{"compound": "TaCo2Ga/4H-SiC(0001) metal-semiconductor junction", "method": "r2SCAN", "specific interfacial energy [J/m^2]": 2.59}
{"compound": "parakeldyshite (Na2ZrSi2O7)", "space_group": "P-1", "system": "holes", "method": "HSE06 + SOC", "thermopower at 300 K for a doping level of 1e+18 cm⁻³ [uV/K]": 672, "thermopower at 300 K for a doping level of 1e+19 cm⁻³ [uV/K]": 474, "thermopower at 300 K for a doping level of 1e+20 cm⁻³ [uV/K]": 278, "thermopower at 300 K for a doping level of 1e+21 cm⁻³ [uV/K]": 98}
{"compound": "KFe(CO3)(PO4)", "space_group": "P21", "method": "r²SCAN+U", "splitting between the top valence band and the next same-spin band [eV]": 0.04}
{"compound": "L12 Pd3Fe", "system": "at a pressure of 7.5 GPa", "method": "r²SCAN+SOC", "net magnetic moment μ [μ_B/atom]": 1.10, "experiment": "Pd3Fe (Cu3Au type (L1_2), Pm-3m) at ambient pressure: saturation moment per atom 0.975 μB"}
{"compound": "V2Co2MgO8", "space_group": "Pm, #6", "method": "r²SCAN+U", "me* (DOS) [m0]": 4.2, "effective density of states in the conduction band at 300 K [cm^-3]": 2.2e+20, "energy separation to the next conduction band of the same spin [eV]": 0.02, "spin splitting between the conduction band edges [eV]": 0.02, "hole mass [m0]": 5.8, "density of states effective mass of holes [m0]": 6.2}
{"compound": "PtSr2P", "space_group": "P2_1/m, #11", "method": "r²SCAN+rVV10", "Bader partial charge averaged over Sr sites [e]": 1.33, "Bader partial charge averaged over Pt sites [e]": -1.45, "Bader partial charge averaged over P sites [e]": -1.21}
{"compound": "Pt4MoHf", "space_group": "Pmmm, #47", "method": "LDA", "DOS within ~0.2 eV of EF [states/eV per atom]": 0.572}
{"compound": "Fe14O15", "space_group": "P-1, #2", "system": "at 300 kelvin", "method": "r²SCAN+U", "κL ∥ a (within one 100 nm grain) [W/m-K]": 4.0, "κL along b in a single 100 nm grain [W/m-K]": 4.2, "grain-interior phonon thermal conductivity parallel to c at 100 nm grain size [W/m-K]": 3.9}
{"compound": "Zn4In2AsPN8", "space_group": "Pm", "method": "M11", "theoretical bandgap [eV]": 8.15}
{"compound": "MoCrSe2S2", "space_group": "P-6m2, #187", "method": "r²SCAN+rVV10", "Vzz(Cr) [×10²¹ V/m²]": -3.89, "ηQ(Cr)": 0.75, "unsigned quadrupole coupling constant (QCC) of Cr [MHz]": 14.1, "highest nuclear quadrupole resonance frequency of chromium [MHz]": 7.69, "Vzz(Mo) [×10²¹ V/m²]": -8.28, "ηQ(Mo)": 0.06}
{"compound": "AlMoV6", "space_group": "Amm2, #38", "method": "r2SCAN", "ratio of absorption cross-section to particle volume for a small sphere suspended in water at wavelengths of 400 to 700 nm [μm²/μm³]": 10, "ratio of absorption cross-section to particle volume for a small sphere suspended in water at wavelengths of 700 to 1350 nm [μm²/μm³]": 3.6}
{"compound": "BiLaKCsTe4", "space_group": "P2/m, #10", "method": "HSE06", "ρ [g cm⁻³]": 5.236, "average nearest-neighbor distance [Å]": 3.329, "a-axis length [Å]": 8.109, "lattice constant b [Å]": 4.664, "lattice constant c [Å]": 9.052, "lattice parameter β (conventional cell) [°]": 107.4}